Computed values

In2Ga2S2TeSe (space group P31m); PBE+D3(BJ); unit cell volume: 641.4 Å³; number of atoms in the cell: 24; volume per atom: 26.72 Å³